{"formula": "half-Heusler HfIrSb", "xc": "LAK", "cell volume V [Å³]": 255.2, "number of atoms in the cell": 12, "volume per atom [Å³]": 21.27}
{"formula": "MgRhIn2", "sg": "Cmcm", "xc": "DFT (r2SCAN)", "cell volume V (Z = 4) [Å³]": 320.4, "volume per atom [Å³]": 20.02}
{"formula": "Ag2InGaO4", "sg": "P-3m1", "xc": "DFT (r2SCAN)", "cell volume V [Å³]": 107.1, "number of formula units Z": 1}
{"formula": "NiCo2In3", "sg": "P4/mmm", "xc": "AM05", "cell volume V (Z = 1) [Å³]": 88.64}
{"formula": "zinc-blende GaN", "sg": "F-43m", "xc": "DFT (r2SCAN)", "cell volume V [Å³]": 91.56, "number of formula units Z": 4}
{"formula": "cubic perovskite RbSrCl3", "xc": "DFT (r2SCAN)", "cell volume V (5 atoms) [Å³]": 180.0}
{"formula": "RbLiS", "sg": "P-6m2", "xc": "DFT (r2SCAN)", "cell volume V [Å³]": 75.23, "number of formula units Z": 1, "volume per atom [Å³]": 25.08}
{"formula": "Ga4TeSe2S", "sg": "P3m1", "xc": "PBE+D3(BJ)", "cell volume V [Å³]": 199.4, "number of formula units Z": 1, "volume per atom [Å³]": 24.93}
{"formula": "beta-NaS", "sg": "P63/mmc", "xc": "DFT-PBEsol", "cell volume V [Å³]": 172.8, "number of atoms in the cell": 8, "volume per atom [Å³]": 21.60}
{"formula": "TmTh2Pt2AgSn3", "sg": "P3m1", "xc": "r2SCAN+rVV10", "cell volume V (9 atoms) [Å³]": 227.9}
{"formula": "Na2NiO2", "sg": "P21/m", "xc": "DFT-PBEsol", "cell volume V (10 atoms) [Å³]": 120.4, "volume per atom [Å³]": 12.04}
{"formula": "Ga2Al2P3Sb", "sg": "R3m", "xc": "DFT (LDA)", "cell volume V (hexagonal axes, 24 atoms) [Å³]": 524.3}